DFT results

Compound, Symmetry, Functional, Unit cell volume [Å³], Number of atoms in the cell
orthorhombic In3BP2As2, Amm2, CAM-B3LYP, 369.6, 16